First-principles data

Cs4Cl5 (Cmmm); DFT-PBE; unit cell volume 1757 Å³; number of atoms in the cell 36
cubic perovskite BaRuO3 (Pm-3m); DFT-r2SCAN (remark: doubtful); unit cell volume (Z = 1) 65.03 Å³
Zn7CdS8 (P3m1); DFT-PBE; unit cell volume (16 atoms) 334.1 Å³
Ta2InC (R3m); DFT-r2SCAN; unit cell volume (hexagonal axes) 185.5 Å³; number of atoms in the cell 12; volume per atom 15.45 Å³
Ba2AgSi3 (Fddd); DFT-r2SCAN; unit cell volume 2559 Å³; number of formula units Z 16
MgLu2 (R32); DFT-PBEsol; unit cell volume (hexagonal axes, Z = 6) 471.9 Å³
Zn7PdHf8F48 (R-3); PBE0; unit cell volume (hexagonal axes, Z = 3) 3130 Å³
cubic inverse perovskite Ca3GeO; r2SCAN+rVV10; unit cell volume (5 atoms) 103.0 Å³
Ca3Sc2Zr3O12 (Ia-3d); DFT-r2SCAN; unit cell volume (160 atoms) 2224 Å³; volume per atom 13.90 Å³
BaCa3Te4 (P4/mmm); DFT-PBEsol; unit cell volume 274.3 Å³; number of atoms in the cell 8; volume per atom 34.28 Å³
CoTi4Se8 (C2/m); DFT-r2SCAN; unit cell volume (Z = 2) 532.0 Å³
Ag4HF3 (Pm-3m); PET-MAD-S 1.6 (machine-learned potential); unit cell volume 114.0 Å³; number of atoms in the cell 8; volume per atom 14.25 Å³
Nb8Co (I4/mmm); DFT-PBEsol; unit cell volume 299.3 Å³; number of formula units Z 2; volume per atom 16.63 Å³
Sr3Ni2O5F2 (I4/mmm); PBE+U; unit cell volume 323.0 Å³; number of atoms in the cell 24
Mg3ZnSe4 (Pm-3m); HSEsol; unit cell volume 156.7 Å³; number of formula units Z 1
PdAu (Cm); BEEF-vdW; unit cell volume (Z = 8) 274.7 Å³
15R-SiC (R3m); PET-OMAD-S (machine-learned potential); unit cell volume (hexagonal axes, Z = 15) 310.5 Å³
U2Cu4P5 (I4/mmm); PET-OMat-S (machine-learned potential); unit cell volume (22 atoms) 344.3 Å³
GeTi3O8 (Cmmm); DFT-PBE; unit cell volume (Z = 2) 251.1 Å³; volume per atom 10.46 Å³
Zr6WPt (I4/mmm); DFT-PBEsol; unit cell volume (Z = 2) 319.7 Å³
Al8SnO14 (C2/m); DFT-r2SCAN; unit cell volume 918.2 Å³; number of atoms in the cell 92; volume per atom 9.980 Å³
Ag2Zn3Al3 (C2/m); DFT-r2SCAN; unit cell volume (Z = 2) 255.8 Å³; volume per atom 15.99 Å³
V3FeNi2Si3 (Amm2); DFT-r2SCAN; unit cell volume 220.5 Å³; number of formula units Z 2; volume per atom 12.25 Å³
NiNb3S6 (P6_322); r2SCAN+rVV10; unit cell volume (20 atoms) 343.2 Å³
Ga7AlAs7Sb (R3m); PET-MAD-S 1.6+D3(BJ) (machine-learned potential); unit cell volume (hexagonal axes, 48 atoms) 1112 Å³
Na4AgCl6 (Cc); r2SCAN+rVV10; unit cell volume (Z = 4) 1012 Å³
K6PuO6 (R-3); r2SCAN+U; unit cell volume (hexagonal axes, 39 atoms) 729.7 Å³
RuPdP (F-43m); DFT-HSE06; unit cell volume (Z = 4) 168.7 Å³
LaPtIrGe2 (I-4m2); LAK; unit cell volume (10 atoms) 195.9 Å³; volume per atom 19.59 Å³
K2CaGe2S4 (C2/m); AM05; unit cell volume 445.7 Å³; number of formula units Z 2; volume per atom 24.76 Å³
GaBAs2 (R3m); SevenNet-0 (machine-learned potential); unit cell volume (hexagonal axes, Z = 3) 218.6 Å³
Zn3HgS4 (Pmm2); DFT-HSE06; unit cell volume 170.4 Å³; number of formula units Z 1